Computed values

Al6TeSe2S3 (P3m1) by HSE06+D3 -> mean atomic volume 24.6 Å^3/atom
Ca2Cr2O5 (Ima2) by r2SCAN+U and HSE06 -> maximum e_33 over all directions 0.39 C/m², maximum longitudinal piezoelectric coefficient d_33* 2.8 pC/N, largest shear piezoelectric strain coefficient 5.5 pC/N, unsigned hydrostatic piezo coefficient d_h 1.1 pC/N, piezoelectric voltage constant g_33 maximized over crystal orientation 20.5 mV m/N, max. coupling kt² 0.6 %
FeNbO4 (C2/m), at 300 K by r2SCAN+U -> phonon frequency below which 50% of the heat is carried for a grain size of 100 nm 96 cm⁻¹, phonon frequency below which 90% of the heat is carried for a grain size of 100 nm 329 cm⁻¹
Ba8Pt4Au (Cm) by r2SCAN -> worst-axis resistivity scaling figure of merit ρ_0 × λ 112 ×10⁻¹⁶ Ω m²
Ba11In6O3 (I4/mcm) by r2SCAN (remark: metallic, and in good metals electrons carry most of the heat) -> K/G 1.69, longitudinal elastic wave velocity (v_l) 3.25 km s⁻¹, v_t 1.87 km s⁻¹, mean sound velocity v_m 2.08 km s⁻¹, Debye temp. 192 K, minimum lattice thermal conductivity 0.37 W/mK
B2 IrAl (Pm-3m), uniaxial strain ε = +0.75% along [001] by r2SCAN (remark: doubtful) -> average Fermi velocity 4.372 10⁵ m/s
Rb2LaNdS4 (P2/m) by r2SCAN+rVV10 (remark: 4f levels left out) -> formation energy relative to the convex hull 1 meV per atom, density ρ 4.07 g/cm^3
Ru2PtAg(11-20) surface (R3m), 6.8-Å-thick slab by r2SCAN -> surface energy σ 2.24 J/m^2
NaCuScTe3 (P21/m) by r2SCAN+rVV10 -> magnitude of the Cu quadrupole coupling constant 13.4 MHz, highest pure quadrupole resonance frequency of copper 7.28 MHz, main component V_zz of the EFG tensor at Sc -1.48 ×10²¹ V/m², asymmetry parameter of the electric field gradient at Sc 0.48, magnitude of the Sc quadrupole coupling constant 7.86 MHz, highest pure quadrupole resonance frequency of scandium 1.64 MHz
Ba2LaBiO6 (R-3) by r2SCAN -> main component V_zz of the EFG tensor at Ba 6.78 ×10²¹ V/m², asymmetry parameter of the electric field gradient at Ba 0.00, magnitude of the Ba quadrupole coupling constant 38.7 MHz, highest pure quadrupole resonance frequency of barium 19.4 MHz, main component V_zz of the EFG tensor at La 5.61 ×10²¹ V/m², asymmetry parameter of the electric field gradient at La 0.00
CsNH2SO3(001) surface (P21/c), outermost layer half a plane of H, subsurface HO by r2SCAN -> surface energy σ 0.15 J/m^2
BaNi2V2O8 (R-3) by PBEsol+U -> highest LO frequency of the IR-active modes 945 cm⁻¹
Cu8In2SnPbSb4 (Cmmm), cell parameters taken from Au8In2SnPbSb4 by HSEsol -> calculated band gap E_g 0.00 eV
Nb4AsP3 (Pm), neutral P vacancy (site 1 of 6), 32-atom cell, from the pure elements by r2SCAN+D3(BJ) -> E_f 4.61 eV
ScAg3As2O8 (C2/m), +2% uniaxial strain along [010] by HSE06 -> calculated band gap E_g 2.65 eV
LaYRu2Si4 (Pm) by r2SCAN -> imaginary part of the interband dielectric function at 3 eV 14, imaginary part of the interband dielectric function at 5 eV 9.2